{"formula": "Y₆CuBr₁₀", "sg": "P1̄, #2", "xc": "r2SCAN+rVV10", "states at the Fermi level [per eV per atom]": 0.34}
{"formula": "Ti2MnCo3", "sg": "Cmmm", "xc": "r²SCAN", "remark": "metallic, and in good metals electrons carry most of the heat", "bulk over shear modulus": 1.63, "longitudinal sound speed [km/s]": 6.51, "transverse sound speed [km/s]": 3.79, "mean sound speed [km/s]": 4.20, "Debye temperature [K]": 535, "minimum lattice thermal conductivity [W/(m K)]": 1.4}